Calculated properties

HSE06@PBE gives Li2NbAsO6 (R3) (-1.5% uniaxial strain along [0001]) a theoretical minimum vertical band gap of 4.895 eV.
DFT-LDA gives antifluorite Li2S (Fm-3m) (+3% biaxial strain in the (110) plane) a theoretical minimum vertical band gap of 3.804 eV.